Computed values

[r2SCAN] BCa2Pd6Sb (R-3m): elastic constant (C11) = 148 GPa, elastic constant (C12) = 63.3 GPa, elastic constant (C13) = 82.7 GPa, elastic constant (C33) = 158 GPa, elastic constant (C44) = 34.4 GPa, elastic constant (C14) = -14.2 GPa
[r2SCAN] PtSnZn (F-43m): elastic constant (C11) = 148 GPa, elastic constant (C12) = 110 GPa, elastic constant (C44) = 31.0 GPa
[r2SCAN] FO2Sb (Pnna): elastic constant (C11) = 219 GPa, elastic constant (C12) = 20.0 GPa, elastic constant (C13) = 70.2 GPa, elastic constant (C22) = 60.0 GPa, elastic constant (C23) = 31.2 GPa, elastic constant (C33) = 131 GPa
[r2SCAN] CaO10S3 (P21/c): elastic constant (C44) = 27.8 GPa, elastic constant (C55) = 20.9 GPa, elastic constant (C66) = 14.0 GPa, elastic constant (C15) = -3.3 GPa, elastic constant (C25) = -2.4 GPa, elastic constant (C35) = -1.0 GPa
[r2SCAN] Cu3Ni (P2/m) (remark: elastically unstable): elastic constant (C44) = 79.1 GPa, elastic constant (C55) = 52.7 GPa, elastic constant (C66) = 26.4 GPa, elastic constant (C15) = -0.4 GPa, elastic constant (C25) = -61.2 GPa, elastic constant (C35) = 55.7 GPa
[r2SCAN+rVV10] Ag2HfTe3 (P21/m): elastic constant (C44) = 18.6 GPa, elastic constant (C55) = 13.6 GPa, elastic constant (C66) = 12.3 GPa, elastic constant (C15) = 4.1 GPa, elastic constant (C25) = 7.8 GPa, elastic constant (C35) = 10.4 GPa
[r2SCAN] S3Sc6SeSi2 (C2/m): elastic constant (C46) = -10.5 GPa
[r2SCAN] AsPd2SbSr (P4/nmm): elastic constant (C11) = 126 GPa, elastic constant (C12) = 63.5 GPa, elastic constant (C13) = 72.9 GPa, elastic constant (C33) = 136 GPa, elastic constant (C66) = 21.3 GPa
[r2SCAN] half-Heusler CoSnTa (F-43m): elastic constant (C11) = 335 GPa, elastic constant (C12) = 102 GPa, elastic constant (C44) = 83.6 GPa
[r2SCAN] TiTa3Fe8 (R3m): elastic constant (C11) = 333 GPa, elastic constant (C12) = 121 GPa, elastic constant (C13) = 101 GPa, elastic constant (C33) = 333 GPa, elastic constant (C44) = 93.5 GPa, elastic constant (C14) = -17.3 GPa
[r2SCAN] FePt4 (C2): elastic constant (C11) = 350 GPa, elastic constant (C12) = 177 GPa, elastic constant (C13) = 198 GPa, elastic constant (C22) = 373 GPa, elastic constant (C23) = 186 GPa, elastic constant (C33) = 365 GPa
[r2SCAN] Ba2GaZn4 (P21/m): elastic constant (C46) = -7.4 GPa
[r2SCAN+rVV10] HfS4Ti (C2/m): elastic constant (C44) = 53.8 GPa, elastic constant (C55) = 34.9 GPa, elastic constant (C66) = 19.9 GPa, elastic constant (C15) = -10.2 GPa, elastic constant (C25) = -6.7 GPa, elastic constant (C35) = -39.5 GPa
[r2SCAN+rVV10] Ca(O2)2 (P2/m): elastic constant (C46) = -3.4 GPa
[r2SCAN] La3BS6 (Cmc21): elastic constant (C11) = 99.0 GPa, elastic constant (C12) = 42.6 GPa, elastic constant (C13) = 46.6 GPa, elastic constant (C22) = 90.7 GPa, elastic constant (C23) = 39.1 GPa, elastic constant (C33) = 115 GPa
[r2SCAN+rVV10] Ag2AlInTe4 (I-4): elastic constant (C16) = -0.3 GPa